Computed values

Task: estimate the BLYP result for L1₁-ordered CuPt.
Answer: unit cell volume (hexagonal axes) 88.82 Å³, number of formula units Z 3 and volume per atom 14.80 Å³

Task: estimate the GGA-PBE result for B1 lanthanum monotelluride.
Answer: unit cell volume 272.7 Å³, number of atoms in the cell 8 and volume per atom 34.09 Å³

Task: estimate the PET-OMat-S+D3(BJ) (machine-learned potential) result for Cu3ScSe3 (R-3).
Answer: unit cell volume (hexagonal axes, 42 atoms) 742.1 Å³

Q: What does SevenNet-0 (machine-learned potential) give for Co (Fm-3m)?
A: The unit cell volume (4 atoms) is 43.70 Å³ and the volume per atom is 10.93 Å³.